Calculated properties

Formula, Space group, Functional, Result
Ag₂CdS₂Se₂Si, C2, DFT (r2SCAN), strongest infrared line 493 cm-1; strongest infrared line's intensity 599 km/mol; total infrared intensity 2173 km/mol; highest polar longitudinal frequency 519 cm-1
K2TeO3, P-3, DFT (r2SCAN), electron mass (in the ab plane) 1.1 m_e; electron mass (along c) 1.8 m_e
Cs₂S₂SeSn, C2/m, r2SCAN+rVV10, bulk over shear modulus 2.44; longitudinal sound speed 2.52 km/s; transverse sound speed 1.30 km/s; mean sound speed 1.45 km/s; Debye temperature 130 K; minimum lattice thermal conductivity 0.26 W/(m K)
BeCdSe₂, Pna2₁, DFT (r2SCAN), highest polar longitudinal frequency 517 cm-1